Calculated properties

r2SCAN meta-GGA predicts that PdHf2Si2 (space group Immm) has a principal component of the electric field gradient at the hafnium site of -6.47 ×10²¹ V/m², an asymmetry parameter of the electric field gradient at Hf of 0.02, an absolute value of the nuclear quadrupole coupling constant of hafnium of 527 MHz, a position of the highest-frequency peak in the hafnium NQR spectrum of 113 MHz, a principal component of the electric field gradient at the palladium site of -5.53 ×10²¹ V/m² and an asymmetry parameter of the electric field gradient at Pd of 0.29.
r2SCAN meta-GGA gives URhS3 (space group Pnma) a principal component of the electric field gradient at the rhodium site of 2.66 ×10²¹ V/m² and an asymmetry parameter of the electric field gradient at Rh of 0.51.
r2SCAN meta-GGA predicts that Cu4Rh2La3 (space group C2/m) has a principal component of the electric field gradient at the rhodium site of 7.83 ×10²¹ V/m² and an asymmetry parameter of the electric field gradient at Rh of 0.59.
r2SCAN meta-GGA gives HfOSe (space group P213) a principal component of the electric field gradient at the hafnium site of 12.5 ×10²¹ V/m², an asymmetry parameter of the electric field gradient at Hf of 0.00, an absolute value of the nuclear quadrupole coupling constant of hafnium of 1022 MHz, a position of the highest-frequency peak in the hafnium NQR spectrum of 219 MHz, a principal component of the electric field gradient at the oxygen site of -3.23 ×10²¹ V/m² and an asymmetry parameter of the electric field gradient at O of 0.00.
r2SCAN+U gives CoSr2SbO6 (space group P21/c) a principal component of the electric field gradient at the strontium site of -2.75 ×10²¹ V/m², an asymmetry parameter of the electric field gradient at Sr of 0.93, an absolute value of the nuclear quadrupole coupling constant of strontium of 20.3 MHz, a position of the highest-frequency peak in the strontium NQR spectrum of 3.13 MHz, a principal component of the electric field gradient at the cobalt site of 13.8 ×10²¹ V/m² and an asymmetry parameter of the electric field gradient at Co of 0.02.
r2SCAN meta-GGA gives SnCo2Sc2 (space group Cmmm) a principal component of the electric field gradient at the scandium site of -1.47 ×10²¹ V/m², an asymmetry parameter of the electric field gradient at Sc of 0.42, an absolute value of the nuclear quadrupole coupling constant of scandium of 7.83 MHz, a position of the highest-frequency peak in the scandium NQR spectrum of 1.65 MHz, a principal component of the electric field gradient at the cobalt site of -2.32 ×10²¹ V/m² and an asymmetry parameter of the electric field gradient at Co of 0.75.
r2SCAN meta-GGA predicts that Pt2MnAl (space group P4/mmm) has a principal component of the electric field gradient at the manganese site of -3.22 ×10²¹ V/m², an asymmetry parameter of the electric field gradient at Mn of 0.00, an absolute value of the nuclear quadrupole coupling constant of manganese of 25.7 MHz, a position of the highest-frequency peak in the manganese NQR spectrum of 7.72 MHz and a principal component of the electric field gradient at the aluminum site of 0.01 ×10²¹ V/m².
r2SCAN meta-GGA predicts that SnGa4Pd3Ba2 (space group P-4m2) has a principal component of the electric field gradient at the barium site of 1.72 ×10²¹ V/m², an asymmetry parameter of the electric field gradient at Ba of 0.25, an absolute value of the nuclear quadrupole coupling constant of barium of 9.82 MHz, a position of the highest-frequency peak in the barium NQR spectrum of 4.96 MHz, a principal component of the electric field gradient at the tin site of -12.5 ×10²¹ V/m² and an asymmetry parameter of the electric field gradient at Sn of 0.00.
r2SCAN meta-GGA predicts that FeNiPt6 (space group P4/mmm) has a principal component of the electric field gradient at the iron site of -0.42 ×10²¹ V/m², an asymmetry parameter of the electric field gradient at Fe of 0.00, a principal component of the electric field gradient at the nickel site of -9.58 ×10²¹ V/m², an asymmetry parameter of the electric field gradient at Ni of 0.00, an absolute value of the nuclear quadrupole coupling constant of nickel of 37.5 MHz and a position of the highest-frequency peak in the nickel NQR spectrum of 18.8 MHz.
r2SCAN+U gives Ra2FePaO6 (space group Fm-3m) a principal component of the electric field gradient at the radium site of 0.00 ×10²¹ V/m², a principal component of the electric field gradient at the iron site of -0.006 ×10²¹ V/m², an asymmetry parameter of the electric field gradient at Fe of 0.00, a principal component of the electric field gradient at the oxygen site of 1.99 ×10²¹ V/m², an asymmetry parameter of the electric field gradient at O of 0.00 and an absolute value of the nuclear quadrupole coupling constant of oxygen of 1.23 MHz.
r2SCAN meta-GGA gives BaBiO4B (space group C2/m) a principal component of the electric field gradient at the barium site of -2.97 ×10²¹ V/m², an asymmetry parameter of the electric field gradient at Ba of 0.74, an absolute value of the nuclear quadrupole coupling constant of barium of 16.9 MHz, a position of the highest-frequency peak in the barium NQR spectrum of 9.22 MHz, a principal component of the electric field gradient at the bismuth site of -86.8 ×10²¹ V/m² and an asymmetry parameter of the electric field gradient at Bi of 0.39.
r2SCAN meta-GGA predicts that Zn3Ni (space group P63/mmc) has a principal component of the electric field gradient at the nickel site of -0.94 ×10²¹ V/m², an asymmetry parameter of the electric field gradient at Ni of 0.00, an absolute value of the nuclear quadrupole coupling constant of nickel of 3.70 MHz, a position of the highest-frequency peak in the nickel NQR spectrum of 1.85 MHz, a principal component of the electric field gradient at the zinc site of 1.32 ×10²¹ V/m² and an asymmetry parameter of the electric field gradient at Zn of 0.44.
r2SCAN meta-GGA predicts that Pd2BaS3 (space group P41212) has a principal component of the electric field gradient at the barium site of -3.73 ×10²¹ V/m², an asymmetry parameter of the electric field gradient at Ba of 0.95, an absolute value of the nuclear quadrupole coupling constant of barium of 21.3 MHz and a position of the highest-frequency peak in the barium NQR spectrum of 12.1 MHz.
r2SCAN meta-GGA gives β-Nb2N (space group P-31m) a principal component of the electric field gradient at the niobium site of -3.93 ×10²¹ V/m², an asymmetry parameter of the electric field gradient at Nb of 0.43, an absolute value of the nuclear quadrupole coupling constant of niobium of 30.4 MHz and a position of the highest-frequency peak in the niobium NQR spectrum of 4.99 MHz.
r2SCAN meta-GGA gives Co6MoV (space group P4/mmm) a principal component of the electric field gradient at the vanadium site of -0.14 ×10²¹ V/m², an asymmetry parameter of the electric field gradient at V of 0.00, an absolute value of the nuclear quadrupole coupling constant of vanadium of 0.179 MHz, a position of the highest-frequency peak in the vanadium NQR spectrum of 0.038 MHz, a principal component of the electric field gradient at the molybdenum site of 0.17 ×10²¹ V/m² and an asymmetry parameter of the electric field gradient at Mo of 0.00.
r2SCAN meta-GGA predicts that BaHI3O9 (space group P21/c) has a principal component of the electric field gradient at the barium site of -5.87 ×10²¹ V/m², an asymmetry parameter of the electric field gradient at Ba of 0.67, an absolute value of the nuclear quadrupole coupling constant of barium of 33.5 MHz, a position of the highest-frequency peak in the barium NQR spectrum of 17.9 MHz, a principal component of the electric field gradient at the hydrogen site of 3.71 ×10²¹ V/m² and an asymmetry parameter of the electric field gradient at H of 0.06.
r2SCAN meta-GGA gives Cu4Gd3Ge4 (space group Immm) a principal component of the electric field gradient at the copper site of -1.79 ×10²¹ V/m², an asymmetry parameter of the electric field gradient at Cu of 0.66, an absolute value of the nuclear quadrupole coupling constant of copper of 9.50 MHz and a position of the highest-frequency peak in the copper NQR spectrum of 5.08 MHz.
r2SCAN+rVV10 gives C12H17MnN3 (space group P-1) a principal component of the electric field gradient at the manganese site of 5.20 ×10²¹ V/m², an asymmetry parameter of the electric field gradient at Mn of 0.54, an absolute value of the nuclear quadrupole coupling constant of manganese of 41.5 MHz and a position of the highest-frequency peak in the manganese NQR spectrum of 11.9 MHz.
r2SCAN meta-GGA gives Gd3Li4Si4 (space group Immm) a principal component of the electric field gradient at the lithium site of 0.06 ×10²¹ V/m², an asymmetry parameter of the electric field gradient at Li of 0.35, an absolute value of the nuclear quadrupole coupling constant of lithium of 0.057 MHz and a position of the highest-frequency peak in the lithium NQR spectrum of 0.029 MHz.
r2SCAN+rVV10 gives Bi4Pt3Te2 (space group P31m) a principal component of the electric field gradient at the tellurium site of -4.66 ×10²¹ V/m² and an asymmetry parameter of the electric field gradient at Te of 0.00.
r2SCAN meta-GGA gives Ru3La2B5 (space group C2) a principal component of the electric field gradient at the lanthanum site of -17.3 ×10²¹ V/m², an asymmetry parameter of the electric field gradient at La of 0.33, an absolute value of the nuclear quadrupole coupling constant of lanthanum of 86.1 MHz and a position of the highest-frequency peak in the lanthanum NQR spectrum of 18.3 MHz.
r2SCAN meta-GGA predicts that Cd3BeS4 (space group I-42m) has a principal component of the electric field gradient at the beryllium site of 0.00 ×10²¹ V/m², a principal component of the electric field gradient at the sulfur site of 0.86 ×10²¹ V/m², an asymmetry parameter of the electric field gradient at S of 0.95, an absolute value of the nuclear quadrupole coupling constant of sulfur of 1.45 MHz and a position of the highest-frequency peak in the sulfur NQR spectrum of 0.824 MHz.
r2SCAN meta-GGA predicts that BeTe (space group P42/mnm) has a principal component of the electric field gradient at the beryllium site of -0.07 ×10²¹ V/m², an asymmetry parameter of the electric field gradient at Be of 0.79, an absolute value of the nuclear quadrupole coupling constant of beryllium of 0.090 MHz, a position of the highest-frequency peak in the beryllium NQR spectrum of 0.049 MHz, a principal component of the electric field gradient at the tellurium site of -5.33 ×10²¹ V/m² and an asymmetry parameter of the electric field gradient at Te of 0.70.
r2SCAN meta-GGA predicts that Pd13Sb2 (space group P-1) has a principal component of the electric field gradient at the antimony site of 2.63 ×10²¹ V/m², an asymmetry parameter of the electric field gradient at Sb of 0.12, an absolute value of the nuclear quadrupole coupling constant of antimony of 34.5 MHz and a position of the highest-frequency peak in the antimony NQR spectrum of 10.3 MHz.
r2SCAN meta-GGA predicts that Cu2Cr3HfS8 (space group Pmna) has a principal component of the electric field gradient at the copper site of -0.84 ×10²¹ V/m², an asymmetry parameter of the electric field gradient at Cu of 0.14, an absolute value of the nuclear quadrupole coupling constant of copper of 4.48 MHz, a position of the highest-frequency peak in the copper NQR spectrum of 2.25 MHz, a principal component of the electric field gradient at the hafnium site of 2.89 ×10²¹ V/m² and an asymmetry parameter of the electric field gradient at Hf of 0.04.
r2SCAN meta-GGA gives Ru3Pa (space group Pm-3m) a principal component of the electric field gradient at the protactinium site of 0.00 ×10²¹ V/m², a principal component of the electric field gradient at the ruthenium site of -9.56 ×10²¹ V/m², an asymmetry parameter of the electric field gradient at Ru of 0.00, an absolute value of the nuclear quadrupole coupling constant of ruthenium of 106 MHz and a position of the highest-frequency peak in the ruthenium NQR spectrum of 31.9 MHz.
r2SCAN meta-GGA predicts that Sn4IrNi2 (space group R-3m) has a principal component of the electric field gradient at the nickel site of -3.09 ×10²¹ V/m², an asymmetry parameter of the electric field gradient at Ni of 0.00, an absolute value of the nuclear quadrupole coupling constant of nickel of 12.1 MHz and a position of the highest-frequency peak in the nickel NQR spectrum of 6.05 MHz.
r2SCAN meta-GGA gives AlCuSc (space group P-62m) a principal component of the electric field gradient at the scandium site of -1.36 ×10²¹ V/m², an asymmetry parameter of the electric field gradient at Sc of 0.84, an absolute value of the nuclear quadrupole coupling constant of scandium of 7.21 MHz, a position of the highest-frequency peak in the scandium NQR spectrum of 1.43 MHz, a principal component of the electric field gradient at the aluminum site of 0.99 ×10²¹ V/m² and an asymmetry parameter of the electric field gradient at Al of 0.92.
r2SCAN+rVV10 predicts that Bi2SrTe4 (space group R-3m) has a principal component of the electric field gradient at the strontium site of -1.50 ×10²¹ V/m², an asymmetry parameter of the electric field gradient at Sr of 0.00, an absolute value of the nuclear quadrupole coupling constant of strontium of 11.0 MHz, a position of the highest-frequency peak in the strontium NQR spectrum of 1.84 MHz, a principal component of the electric field gradient at the bismuth site of 3.73 ×10²¹ V/m² and an asymmetry parameter of the electric field gradient at Bi of 0.00.
r2SCAN+rVV10 gives Au2Cs6H3Cl (space group C2/m) a principal component of the electric field gradient at the chlorine site of -0.28 ×10²¹ V/m², an asymmetry parameter of the electric field gradient at Cl of 0.93, an absolute value of the nuclear quadrupole coupling constant of chlorine of 0.548 MHz and a position of the highest-frequency peak in the chlorine NQR spectrum of 0.311 MHz.
r2SCAN+rVV10 gives MgAgKCl6 (space group C2) a principal component of the electric field gradient at the magnesium site of -1.54 ×10²¹ V/m², an asymmetry parameter of the electric field gradient at Mg of 0.83, an absolute value of the nuclear quadrupole coupling constant of magnesium of 7.39 MHz and a position of the highest-frequency peak in the magnesium NQR spectrum of 2.01 MHz.
r2SCAN+U gives VZnF6 (space group C2/m) a principal component of the electric field gradient at the zinc site of -1.65 ×10²¹ V/m², an asymmetry parameter of the electric field gradient at Zn of 0.15, an absolute value of the nuclear quadrupole coupling constant of zinc of 4.87 MHz, a position of the highest-frequency peak in the zinc NQR spectrum of 1.45 MHz, a principal component of the electric field gradient at the vanadium site of 11.0 ×10²¹ V/m² and an asymmetry parameter of the electric field gradient at V of 0.16.